Calculated properties

Within DFT-PBEsol, Be8CoIrAl2 in P-4m2, No. 115 (-0.5% axial strain in the [100] direction) (remark: doubtful) is found to have a hole effective mass m_h* harmonically averaged over directions of 0.316 m_0.